Computed values

MnTe2S6 in C2/m, at 300 K by r2SCAN+rVV10 => phonon frequency at 50% of cumulative κ$_{lat}$ (grain size 100 nm) 59 1/cm, phonon frequency at 90% of cumulative κ$_{lat}$ (grain size 100 nm) 136 1/cm
NaK₂OBr in P4/mmm by GAM => lowest zone-centre optic mode frequency (negative when imaginary) -63.94 1/cm
CaMg8Al4 in C2/m, neutral O interstitial, 26-atom cell by HSE06 hybrid DFT => DOS near E$_F$ (about ±0.4 eV) 0.310 states/eV per atom
Ti$_2$RhPt$_9$ in P4/mmm by r2SCAN meta-GGA => average Bader charge of Ti 1.69 e, average Bader charge of Rh 0.21 e, average Bader charge of Pt -0.40 e
ordered Cd$_{0.5}$Zn$_{0.5}$Se in P$\bar{4}$m2 by G₀W₀@r2SCAN => calculated minimum direct gap minus fundamental gap from G0W0, excluding exciton binding 0.00 eV
La2HfO5 in C2/c, holes by HSE06 + SOC => thermoelectric power at 600 K and a carrier density of 1e+18 cm⁻³ 790 μV K⁻¹, thermoelectric power at 600 K and a carrier density of 1e+19 cm⁻³ 592 μV K⁻¹, thermoelectric power at 600 K and a carrier density of 1e+20 cm⁻³ 393 μV K⁻¹, thermoelectric power at 600 K and a carrier density of 1e+21 cm⁻³ 196 μV K⁻¹
Ta$_4$FeP in P4/mcc by r2SCAN meta-GGA => elastic shear modulus 118 GPa, elastic modulus (E) 303 GPa, lateral contraction ratio ν 0.28, ρ 14.4 g/cm3, B 229 GPa, A^U 0.01; vs lab value: density = 14.45 g/cm³ (Nb4CoSi type, X-ray density, X-ray diffraction)
BaMg$_5$Zn$_2$ in Immm by r2SCAN meta-GGA (remark: metallic, and in good metals electrons carry most of the heat) => bulk modulus divided by modulus of rigidity 2.08, speed of sound (longitudinal) 4.26 km s⁻¹, transverse sound velocity 2.31 km s⁻¹, mean acoustic wave velocity 2.57 km s⁻¹, Debye characteristic temperature 262 K, theoretical minimum κ$_L$ 0.58 W/m-K
HfRuIrAl in F$\bar{4}$3m by vdW-DF2 => lowest zone-centre optic mode frequency (negative when imaginary) 152.8 1/cm
NdRhGe$_2$ in Cmcm by r2SCAN meta-GGA => 5d-projected electron count per Nd site in the occupied bands 2.1, occupied Nd 5d band centre relative to E$_F$ -2.39 eV, 4d-projected electron count per Rh site in the occupied bands 8.4, occupied Rh 4d band centre relative to E$_F$ -2.88 eV, 4s-projected electron count per Ge site in the occupied bands 1.4, occupied Ge 4s band centre relative to E$_F$ -9.02 eV
Rb$_2$Sm$_2$PaTe$_6$ in C2/m by r2SCAN+rVV10 shifted to the HSE06 gap => refractive index along c* at a wavelength of 589 nm 2.30, n$_b$(589 nm) 2.62, refractive index along the a axis at 589 nm 2.62
Ni$_{12}$ZnSi$_3$ in P4/mmm by r2SCAN meta-GGA => average Bader charge of Ni -0.14 e, average Bader charge of Zn 0.32 e, average Bader charge of Si 0.46 e